{"formula": "NaK5F6", "sg": "C2/m", "xc": "r²SCAN", "energy above the convex hull [meV per atom]": 24, "E_coh per atom [eV/atom]": 3.79, "crystallographic density Dx [g cm⁻³]": 2.60}
{"formula": "C10H8FNO4", "sg": "P-1", "xc": "r²SCAN+rVV10", "energy above the convex hull [meV per atom]": 433, "E_coh per atom [eV/atom]": 4.96, "crystallographic density Dx [g cm⁻³]": 1.67}